{"formula": "K2H2P2O6·H2O", "sg": "P21/c", "xc": "r²SCAN + SOC", "r2SCAN+SOC band gap [eV]": 5.74}
{"formula": "YbBi2O4I", "sg": "P4/mmm", "case": "calculated at 600 K", "xc": "r2SCAN meta-GGA", "median phonon MFP for thermal transport [nm]": 7.5, "median heat-carrier speed [km s⁻¹]": 1.9, "median lifetime of heat-carrying phonons [ps]": 4.6}
{"formula": "NiPd4Au2", "sg": "Cmmm", "xc": "r²SCAN + SOC", "μ_orb of Ni (spins ∥ a) [μ_B]": 0.060, "m_orb(Ni) for M ∥ c [μ_B]": 0.061}
{"formula": "Pt", "sg": "Fm-3m", "measured": "longitudinal speed of sound 3.96 km/s (polycrystal, 293 K), transverse speed of sound 1690 m/s (fcc), Debye temperature 230 K (moderate-temperature value)", "xc": "revPBE", "compressional wave velocity v_p [km s⁻¹]": 3.83, "S-wave velocity V_S [km s⁻¹]": 1.54, "T_D [K]": 206}
{"formula": "BaAg4In", "sg": "F-43m", "xc": "r2SCAN meta-GGA", "unscreened plasma frequency [eV]": 4.49, "RMS Fermi velocity [×10⁵ m/s]": 6.43, "ρ_0 × λ [×10⁻¹⁶ Ω m²]": 16.0}
{"formula": "AgPdSn", "sg": "F-43m", "xc": "DFT-LDA", "elastic constant C44 [GPa]": 9.19, "Poisson's ratio from the Hill-averaged bulk and shear moduli": 0.458, "v_L (polycrystal) [km s⁻¹]": 3.747, "transverse sound velocity v_t of the polycrystalline aggregate [km s⁻¹]": 1.041, "θ_D^el [K]": 130.8}
{"formula": "Li2MgSi", "sg": "P-43m", "xc": "r2SCAN meta-GGA", "r2SCAN band gap without spin-orbit coupling [eV]": 0.36}
{"formula": "La2Rh4InGa3", "sg": "P-4m2", "xc": "r2SCAN meta-GGA", "interband contribution to ε_2 at 0.5 eV": 59, "interband contribution to ε_2 at 0.75 eV": 54, "interband contribution to ε_2 at 1 eV": 45, "interband contribution to ε_2 at 1.25 eV": 31, "interband contribution to ε_2 at 1.5 eV": 25, "interband contribution to ε_2 at 2 eV": 19}
{"formula": "MgNi14Ir", "sg": "Amm2", "xc": "r2SCAN meta-GGA", "μ_0M_s [T]": 0.65, "spin polarization at E_F [%]": -68}
{"formula": "EuAg3P2S8", "sg": "C2/c", "xc": "r2SCAN meta-GGA", "phosphorus electric field gradient (V_zz) [×10²¹ V/m²]": 0.96, "EFG asymmetry parameter η at the P site": 0.77}
{"formula": "LaMg5Pd2", "sg": "Immm", "xc": "r2SCAN meta-GGA", "bare intraband plasma frequency ħω_p [eV]": 4.94, "lowest bare plasma energy over all polarisations [eV]": 4.44, "lowest-energy plasmon [eV]": 10.53, "plasmonic FOM (−Re ε/Im ε) at 633 nm": 1.3, "absorptance averaged over the solar spectrum in the opaque limit [%]": 26, "fraction of daylight transmitted by a 10-nm-thick film [%]": 36}
{"formula": "K3FeV2O8", "sg": "P-3m1", "xc": "r²SCAN+U", "magnetization M [Bohr magnetons per atom]": 0.4}
{"formula": "MgInCrO4", "sg": "P4122", "case": "calculated at 600 K", "xc": "r²SCAN+U", "ω at 50% κ_ph accumulation (100 nm grains) [cm-1]": 91, "ω at 90% κ_ph accumulation (100 nm grains) [cm-1]": 254}
{"formula": "GeAs2S4", "sg": "R-3m", "xc": "HSE06+D3", "heat of formation [eV/atom]": -0.1}
{"formula": "Fe3CoMnNi", "sg": "P4mm", "case": "-0.8% biaxial strain in the (001) plane", "xc": "PET-OMat-S (machine-learned potential)", "V/N [Å³ per atom]": 11}
{"formula": "Ca4PtGa3", "sg": "Pmm2", "xc": "r2SCAN meta-GGA", "bulk resistivity at room temperature [uOhm cm]": 45}